## Li3CeSb2 in P-3m1
B1WC results
remark: other calculations of this phase find no net moment
net magnetisation: 1.00 μB per formula unit

## CuNbF8 in P21
r2SCAN+rVV10 results
net magnetisation: 0.00 μB per formula unit

## WMoO6 in R3
r2SCAN results
net magnetisation: 0.00 μB per formula unit

## Rb2Ba3Cr3Re2O20 in I-4
r2SCAN results
net magnetisation: 0.00 μB per formula unit

## KMoO3 in Cmmm
r2SCAN results
remark: the magnetic order is undecided
net magnetisation: 0.00 μB per formula unit

## B6C in Cmcm
r2SCAN results
net magnetisation: 0.00 μB per formula unit

## Sr4Al6WO16 in I-43m
r2SCAN results
net magnetisation: 0.00 μB per formula unit

## Hf2ZnC in P63/mmc
r2SCAN results
net magnetisation: 0.00 μB per formula unit